Computed values

When C$_{14}$H$_{18}$N$_{2}$OS (space group P$\bar{1}$, No. 2) is calculated with r2SCAN+rVV10, the mean Bader charge on carbon atoms is 0.19 e, the mean Bader charge on hydrogen atoms is 0.07 e, the mean Bader charge on oxygen atoms is -1.17 e, the mean Bader charge on nitrogen atoms is -1.30 e and the mean Bader charge on sulfur atoms is -0.11 e.
When La2Sn3 (space group P4/mbm) is calculated with r2SCAN meta-GGA, the mean Bader charge on lanthanum atoms is 1.38 e and the mean Bader charge on tin atoms is -0.92 e.
When thallium europium manganese sulfide (TlEuMnS$_{3}$) (space group P2$_{1}$/m, No. 11) is calculated with r2SCAN meta-GGA, the mean Bader charge on thallium atoms is 0.62 e, the mean Bader charge on europium atoms is 1.65 e, the mean Bader charge on manganese atoms is 1.25 e and the mean Bader charge on sulfur atoms is -1.17 e.
When cesium scandium plutonium bromide (CsScPuBr$_{6}$) (space group P312, No. 149) is calculated with r2SCAN+U, the mean Bader charge on cesium atoms is 0.89 e, the mean Bader charge on scandium atoms is 1.83 e, the mean Bader charge on plutonium atoms is 1.68 e and the mean Bader charge on bromine atoms is -0.73 e.
When WAl (space group Fd-3m) is calculated with r2SCAN meta-GGA, the mean Bader charge on tungsten atoms is -1.57 e and the mean Bader charge on aluminum atoms is 1.57 e.
When V$_{6}$Mn$_{5}$Ir intermetallic (space group Immm, No. 71) is calculated with r2SCAN meta-GGA, the mean Bader charge on vanadium atoms is 0.71 e, the mean Bader charge on manganese atoms is -0.44 e and the mean Bader charge on iridium atoms is -2.07 e.
When CoPd$_{2}$Pt$_{6}$ intermetallic (space group P$\bar{6}$m2, No. 187) is calculated with r2SCAN meta-GGA, the mean Bader charge on cobalt atoms is 0.57 e, the mean Bader charge on palladium atoms is 0.09 e and the mean Bader charge on platinum atoms is -0.12 e.
When ordered SiSe$_{0.5}$S$_{1.5}$ (space group Cm, No. 8) is calculated with r2SCAN+rVV10, the mean Bader charge on silicon atoms is 2.61 e, the mean Bader charge on selenium atoms is -1.15 e and the mean Bader charge on sulfur atoms is -1.36 e.
We ran r2SCAN+U on CaFe$_{2}$O$_{24}$P$_{6}$Ti$_{2}$ (space group R3, No. 146) and found that its mean Bader charge on calcium atoms is 1.70 e, its mean Bader charge on iron atoms is 2.10 e, its mean Bader charge on titanium atoms is 2.51 e, its mean Bader charge on phosphorus atoms is 3.90 e and its mean Bader charge on oxygen atoms is -1.43 e.
When CHfSZr (space group P$\bar{3}$m1, No. 164) is calculated with r2SCAN meta-GGA, the mean Bader charge on hafnium atoms is 1.88 e, the mean Bader charge on zirconium atoms is 1.79 e, the mean Bader charge on carbon atoms is -2.25 e and the mean Bader charge on sulfur atoms is -1.42 e.
When FMn$_{2}$O$_{3}$ (space group C2, No. 5) is calculated with r2SCAN+U, the mean Bader charge on manganese atoms is 1.98 e, the mean Bader charge on oxygen atoms is -1.07 e and the mean Bader charge on fluorine atoms is -0.75 e.
We ran r2SCAN+rVV10 on potassium thallium tin bromide (K$_{2}$TlSnBr$_{6}$) (space group P2$_{1}$/c, No. 14) and found that its mean Bader charge on potassium atoms is 0.86 e, its mean Bader charge on thallium atoms is 0.68 e, its mean Bader charge on tin atoms is 1.43 e and its mean Bader charge on bromine atoms is -0.64 e.
When Cl$_{4}$HTl$_{3}$ (space group Pmn2$_{1}$, No. 31) is calculated with r2SCAN+rVV10, the mean Bader charge on thallium atoms is 0.72 e, the mean Bader charge on hydrogen atoms is 0.42 e and the mean Bader charge on chlorine atoms is -0.65 e.
When Ta$_{4}$Nb$_{3}$Mo$_{2}$ intermetallic (space group P$\bar{1}$, No. 2) is calculated with r2SCAN meta-GGA, the mean Bader charge on tantalum atoms is 0.11 e, the mean Bader charge on niobium atoms is 0.24 e and the mean Bader charge on molybdenum atoms is -0.58 e.
When silver gold germanide (AgAu$_{8}$Ge$_{2}$) (space group C2/m, No. 12) is calculated with r2SCAN meta-GGA, the mean Bader charge on silver atoms is 0.30 e, the mean Bader charge on gold atoms is -0.18 e and the mean Bader charge on germanium atoms is 0.55 e.
We ran r2SCAN+rVV10 on GaGeSb (space group R-3m) and found that its mean Bader charge on gallium atoms is 0.26 e, its mean Bader charge on germanium atoms is 0.02 e and its mean Bader charge on antimony atoms is -0.28 e.